MgSn$_{2}$Br$_{6}$ (space group C2/m, monoclinic) was studied in r²SCAN+rVV10, where its bulk modulus K equals 19 GPa. Within r²SCAN with HSE06 band edges, Al$_{\mathrm{Hf}}$ in Ba$_{2}$HfO$_{4}$ (space group I4/mmm, tetragonal) (remark: further charges may be stable) is found to have a N$_{unpaired}$ (q = 0) of 1 and a N$_{unpaired}$ (q = -1) of 0.00. SrAg$_{2}$GeS$_{4}$ (space group I222, orthorhombic) was studied in r2SCAN (remark: signs depend on the cell's orientation), where its piezoelectric coefficient e14 equals -0.17 C/m², its piezoelectric coefficient e25 equals -0.02 C/m² and its piezoelectric coefficient e36 equals -0.10 C/m². Within r²SCAN+rVV10, a (01$\bar{1}$2) slab of delafossite YCuO$_{2}$ (space group R$\bar{3}$m, rhombohedral) is found to have a surface ionization energy of 4.61 eV. Within HSE06, Ac$_{2}$BiH$_{3}$ (space group C2/m, monoclinic) is found to have a computed band-gap energy of 1.15 eV. Within r²SCAN+rVV10, RbPb$_{3}$Cl$_{7}$ (space group C2/m, monoclinic) is found to have an electron effective mass for density of states calculations of 1.0 mₑ, an effective density of states at the conduction band edge at 300 K of 2.7e+19 per cm³, an energy separation to the next conduction band of 0.64 eV, an effective mass of a hole (m*$_{h}$) of 1.7 mₑ, a m$_{h}$* (DOS) of 3.5 mₑ and an effective density of states for holes at T = 300 K of 1.6e+20 per cm³. BaGa$_{2}$Sn$_{2}$ (space group I4/mmm, tetragonal) was studied in r2SCAN, where its formation energy from the elements equals -0.43 eV atom⁻¹. Within r²SCAN with HSE06 band edges, a Ho-on-Ag substitution in silver(I) nitrate (space group #161) (remark: further charges may be stable) is found to have a zero-phonon line for hole capture in charge state +1 of 1.83 eV, a reorganization energy for hole capture by the q = +1 defect of 1.35 eV, a mean phonon energy of the q → q + 1 hole-capture transition with q = +1 of 63 meV and a classical barrier for nonradiative hole capture in charge state +1 of 0.04 eV. Tl$_{3}$In$_{2}$I$_{5}$ (space group C2/m, monoclinic) was studied in PBEsol, where its lowest Γ-point phonon frequency excluding acoustic modes (imaginary reported as negative) equals 26.12 cm-1. Within r²SCAN with spin–orbit coupling, 1T-hafnium disulphide (space group P$\bar{3}$m1, trigonal) (remark: The undoped crystal's own electrons and holes change the coefficient by 10 μV/K or more up to 10¹⁸ per cm³ at 900 K, and the second set's often at heavier doping and lower temperature too. Those values hang on the gap, and on giving electrons and holes the same relaxation time. r2SCAN usually makes a gap too narrow. HSE06 gives these bands a gap of 1.84 eV) is found to have an intrinsic electrical conductivity in the a direction divided by the relaxation time at 600 K of 4.2e-05 ×10¹⁸ per Ω m s, an intrinsic electrical conductivity in the a direction divided by the relaxation time at 900 K of 0.0062 ×10¹⁸ per Ω m s, an intrinsic σ/τ along c at 600 K of 4.8e-05 ×10¹⁸ per Ω m s and an intrinsic σ/τ along c at 900 K of 0.0054 ×10¹⁸ per Ω m s. PdPtZnGa (space group F-43m) was studied in r2SCAN, where its 4d orbital population per Pd atom (occupied states) equals 9.4, its palladium 4d band centre (filled states only, Fermi level at zero) equals -3.52 eV, its 5d orbital population per Pt atom (occupied states) equals 9.2, its platinum 5d band centre (filled states only, Fermi level at zero) equals -3.79 eV, its 3d orbital population per Zn atom (occupied states) equals 10 and its zinc 3d band centre (filled states only, Fermi level at zero) equals -7.77 eV. Within r²SCAN+rVV10, Ba$_{2}$P$_{7}$Cl (space group P2$_{1}$/m, monoclinic) is found to have a root-mean-square displacement of Ba along one axis at 0 K of 0.043 angstrom, a root-mean-square displacement of P along one axis at 0 K of 0.055 angstrom and a root-mean-square displacement of Cl along one axis at 0 K of 0.071 angstrom.